Mg3Al2Si3O12 [Ia-3d] by r²SCAN -> stiffness coefficient c11 302 GPa, stiffness coefficient c12 112 GPa, stiffness coefficient c44 93.0 GPa [experiment: C11 = 296.2 GPa (pyrope, garnet, single crystal, 298 K), C12 = 111 GPa (pyrope, single crystal, 298 K, adiabatic), C44 = 91.6 GPa (pyrope, garnet, single crystal, 298 K)]
MnGaAlSe4 [I-4] by r2SCAN+rVV10 and HSE06 -> stiffness coefficient c16 1.5 GPa
Nb2PdSe4S2 [C2/m] by r2SCAN+rVV10 -> stiffness coefficient c46 -1.6 GPa
MgV4O10 [P-1] by r2SCAN+U -> stiffness coefficient c45 2.7 GPa, stiffness coefficient c46 7.2 GPa, stiffness coefficient c56 0.1 GPa
SmCoSi3 [I4mm] by r²SCAN -> stiffness coefficient c11 225 GPa, stiffness coefficient c12 72.5 GPa, stiffness coefficient c13 80.1 GPa, stiffness coefficient c33 251 GPa, stiffness coefficient c44 80.6 GPa, stiffness coefficient c66 74.0 GPa
TiNb6Ga [Amm2] by r²SCAN -> stiffness coefficient c11 227 GPa, stiffness coefficient c12 133 GPa, stiffness coefficient c13 135 GPa, stiffness coefficient c22 192 GPa, stiffness coefficient c23 146 GPa, stiffness coefficient c33 188 GPa
Co2HfAl [Fm-3m] by r²SCAN -> stiffness coefficient c11 287 GPa, stiffness coefficient c12 100 GPa, stiffness coefficient c44 119 GPa
Ag3V4O12 [P1] by r²SCAN -> stiffness coefficient c45 -1.0 GPa, stiffness coefficient c46 1.5 GPa, stiffness coefficient c56 -4.3 GPa
Mg(BF4)2 [C2/m] by r2SCAN+rVV10 -> stiffness coefficient c11 28.5 GPa, stiffness coefficient c12 12.4 GPa, stiffness coefficient c13 11.0 GPa, stiffness coefficient c22 19.1 GPa, stiffness coefficient c23 18.3 GPa, stiffness coefficient c33 96.6 GPa
BaNdCuO2(BO3) [P4bm] by r2SCAN and HSE06 -> stiffness coefficient c11 267 GPa, stiffness coefficient c12 94.2 GPa, stiffness coefficient c13 58.9 GPa, stiffness coefficient c33 158 GPa, stiffness coefficient c44 47.7 GPa, stiffness coefficient c66 74.2 GPa
N2TeS2 [C2/m] by r2SCAN+rVV10 -> stiffness coefficient c11 67.8 GPa, stiffness coefficient c12 16.6 GPa, stiffness coefficient c13 4.5 GPa, stiffness coefficient c22 67.0 GPa, stiffness coefficient c23 4.9 GPa, stiffness coefficient c33 12.9 GPa
Na3Ca3InP4 [P6_3mc] by r²SCAN -> stiffness coefficient c11 64.5 GPa, stiffness coefficient c12 39.0 GPa, stiffness coefficient c13 18.8 GPa, stiffness coefficient c33 85.7 GPa, stiffness coefficient c44 17.6 GPa
Sr3TeO6 [R-3] by r²SCAN -> stiffness coefficient c11 160 GPa, stiffness coefficient c12 66.7 GPa, stiffness coefficient c13 73.6 GPa, stiffness coefficient c33 130 GPa, stiffness coefficient c44 32.6 GPa, stiffness coefficient c14 0.3 GPa
Zr4Fe3Ru [P4/mmm] by r²SCAN -> stiffness coefficient c11 291 GPa, stiffness coefficient c12 74.8 GPa, stiffness coefficient c13 70.9 GPa, stiffness coefficient c33 281 GPa, stiffness coefficient c44 43.5 GPa, stiffness coefficient c66 55.6 GPa
K2Cu3(SeO3)4 [P-1] by r²SCAN -> stiffness coefficient c24 0.0 GPa, stiffness coefficient c25 -2.1 GPa, stiffness coefficient c26 1.3 GPa, stiffness coefficient c34 -5.9 GPa, stiffness coefficient c35 0.2 GPa, stiffness coefficient c36 1.6 GPa
Y2CoTiO6 [P21/c] by r2SCAN+U -> stiffness coefficient c11 295 GPa, stiffness coefficient c12 138 GPa, stiffness coefficient c13 120 GPa, stiffness coefficient c22 320 GPa, stiffness coefficient c23 146 GPa, stiffness coefficient c33 249 GPa